Simulation summary

low-temperature argyrodite Li6AsS5I was studied in DFT (r2SCAN), where its k²_max (thickness-shear mode) equals 5.2 %, its highest e_31,f under substrate clamping equals 0.27 C/m² and its maximum energy harvesting figure of merit equals 1.1 GPa.